Computed values

[r²SCAN+rVV10 with HSE06 band edges] strontium titanate (100) with a calcium zirconate (010) overlayer: barrier height for holes going from the film to the substrate = -0.464 eV, barrier height for electrons going from the substrate to the film = 1.83 eV
[r²SCAN+rVV10 with HSE06 band edges] Fd-3m ZnGa2O4(100) on Fm-3m LaP(100): barrier height for holes going from the film to the substrate = -2.81 eV, barrier height for electrons going from the substrate to the film = 1.53 eV